Within r²SCAN+rVV10, amorphous Si0.53N0.3H0.17 (2.178 g/cm3) (remark: a learned potential made the glass) is found to have a pressure of -1.8 GPa.